DFT results

MgCo<sub>2</sub>B<sub>2</sub> (magnesium cobalt boride) [Cmmm, #65] / r²SCAN / largest local moment 0.87 Bohr magnetons / μ_0M_s 0.00 T / magnitude of the spin polarization at the Fermi level 0.0 % / ferromagnetic stabilization energy relative to the lowest competing magnetic order -19 meV per magnetic atom
Fe<sub>2</sub>Co<sub>2</sub>N (iron cobalt nitride) [P4/mmm, #123] / GGA-PBE / largest local moment 2.18 Bohr magnetons / μ_0M_s 1.73 T / magnitude of the spin polarization at the Fermi level 46 % / ferromagnetic stabilization energy relative to the lowest competing magnetic order 71 meV per magnetic atom
AgMnCl3 [P6322] / r²SCAN+rVV10 / largest local moment 4.43 Bohr magnetons / μ_0M_s 0.00 T / ferromagnetic stabilization energy relative to the lowest competing magnetic order -44 meV per magnetic atom
NpAlB<sub>4</sub> (neptunium aluminum boride) [Pbam, #55] / r²SCAN (remark: the magnetic order is undecided) / largest local moment 3.09 Bohr magnetons / μ_0M_s 0.00 T / magnitude of the spin polarization at the Fermi level 0.0 % / ferromagnetic stabilization energy relative to the lowest competing magnetic order -24 meV per magnetic atom
intermetallic Gd<sub>2</sub>RuAl<sub>3</sub> [P6<sub>3</sub>/mmc, #194] / GGA-PBE / largest local moment 7.04 Bohr magnetons / μ_0M_s 1.41 T / magnitude of the spin polarization at the Fermi level 7 % / ferromagnetic stabilization energy relative to the lowest competing magnetic order 1 meV per magnetic atom
full-Heusler MnNi<sub>2</sub>Sn / r²SCAN / largest local moment 3.84 Bohr magnetons / μ_0M_s 0.95 T / magnitude of the spin polarization at the Fermi level 22 % / ferromagnetic stabilization energy relative to the lowest competing magnetic order 83 meV per magnetic atom [experiment: saturation magnetisation 0.754 T (full Heusler, approximate value)]
Mn<sub>3</sub>MoO<sub>6</sub> (manganese molybdenum oxide) [R3, #146] / r²SCAN+U (remark: the magnetic order is undecided) / largest local moment 4.14 Bohr magnetons / μ_0M_s 0.51 T / ferromagnetic stabilization energy relative to the lowest competing magnetic order -19 meV per magnetic atom
Mn5Nb2O12 [R-3] / r²SCAN / largest local moment 4.10 Bohr magnetons / μ_0M_s 0.51 T
Fe2CoAs [F-43m] / r²SCAN / largest local moment 2.93 Bohr magnetons / μ_0M_s 1.51 T / magnitude of the spin polarization at the Fermi level 58 % / ferromagnetic stabilization energy relative to the lowest competing magnetic order 150 meV per magnetic atom
CoO6Pb2W [No. 12] / r²SCAN / largest local moment 2.58 Bohr magnetons / μ_0M_s 0.00 T / ferromagnetic stabilization energy relative to the lowest competing magnetic order -14 meV per magnetic atom
GdCu2I5 [I4/m] / r²SCAN+rVV10 / largest local moment 7.00 Bohr magnetons / μ_0M_s 0.00 T / ferromagnetic stabilization energy relative to the lowest competing magnetic order -2 meV per magnetic atom
Gd-124 (Ba<sub>2</sub>Cu<sub>4</sub>GdO<sub>8</sub>) / r²SCAN / largest local moment 6.89 Bohr magnetons / μ_0M_s 0.40 T / magnitude of the spin polarization at the Fermi level 1 % / ferromagnetic stabilization energy relative to the lowest competing magnetic order 0.0 meV per magnetic atom
Fe<sub>3</sub>VO<sub>6</sub> (iron vanadium oxide) [R-3, #148] / PBE+U / largest local moment 3.80 Bohr magnetons / μ_0M_s 0.33 T
FeO<sub>6</sub>RbSe<sub>2</sub> [P6<sub>3</sub>mc, #186] / r²SCAN+U / largest local moment 4.04 Bohr magnetons / μ_0M_s 0.00 T / ferromagnetic stabilization energy relative to the lowest competing magnetic order -20 meV per magnetic atom
ordered Zr<sub>2.5</sub>Ti<sub>0.5</sub>Al [I4/mmm, #139] / r²SCAN / largest local moment 0.79 Bohr magnetons / μ_0M_s 0.00 T / magnitude of the spin polarization at the Fermi level 0.0 % / ferromagnetic stabilization energy relative to the lowest competing magnetic order -19 meV per magnetic atom
B<sub>2</sub>MnO<sub>4</sub> [I4<sub>1</sub>22, #98] / r²SCAN+U+rVV10 / largest local moment 4.39 Bohr magnetons / μ_0M_s 0.00 T / ferromagnetic stabilization energy relative to the lowest competing magnetic order -4 meV per magnetic atom
Fe<sub>2</sub>Ga<sub>2</sub>S<sub>5</sub> (iron gallium sulfide) [P-3m1, #164] / r²SCAN+rVV10 / largest local moment 3.35 Bohr magnetons / μ_0M_s 0.00 T
Rb<sub>3</sub>CrMn<sub>2</sub>P<sub>3</sub> (rubidium chromium manganese phosphide) [Cmme, #67] / r²SCAN+rVV10 / largest local moment 3.86 Bohr magnetons / μ_0M_s 0.00 T / magnitude of the spin polarization at the Fermi level 0.0 % / ferromagnetic stabilization energy relative to the lowest competing magnetic order -334 meV per magnetic atom
Rb<sub>3</sub>Mn<sub>2</sub>O<sub>8</sub> (rubidium manganese oxide) [R-3m, #166] / r²SCAN / largest local moment 0.41 Bohr magnetons / μ_0M_s 0.05 T / magnitude of the spin polarization at the Fermi level 100 % / ferromagnetic stabilization energy relative to the lowest competing magnetic order 15 meV per magnetic atom
TlFeSe<sub>2</sub> (thallium iron selenide) [F222, #22] / r²SCAN / largest local moment 3.37 Bohr magnetons / μ_0M_s 0.00 T / ferromagnetic stabilization energy relative to the lowest competing magnetic order -417 meV per magnetic atom [experiment: TlFeSe2 (C2/m): ordered moment 2.1 μB (for Fe, moment perpendicular to chain)]
Cs<sub>4</sub>CdNi<sub>3</sub>F<sub>12</sub> (cesium cadmium nickel fluoride) [R-3m, #166] / r²SCAN+U / largest local moment 1.75 Bohr magnetons / μ_0M_s 0.00 T / ferromagnetic stabilization energy relative to the lowest competing magnetic order -1 meV per magnetic atom
NiFe<sub>2</sub>TiO<sub>6</sub> (nickel iron titanium oxide) [R3, #146] / GGA-PBE / largest local moment 3.54 Bohr magnetons / μ_0M_s 0.00 T
Li<sub>4</sub>Fe<sub>3</sub>AlO<sub>8</sub> (lithium iron aluminum oxide) [R-3m, #166] / r²SCAN+U / largest local moment 3.99 Bohr magnetons / μ_0M_s 0.00 T / ferromagnetic stabilization energy relative to the lowest competing magnetic order -3 meV per magnetic atom
MoBr<sub>3</sub> (molybdenum bromide) [P6<sub>3</sub>/mcm, #193] / r²SCAN+U+rVV10 / largest local moment 2.25 Bohr magnetons / μ_0M_s 0.00 T / ferromagnetic stabilization energy relative to the lowest competing magnetic order -128 meV per magnetic atom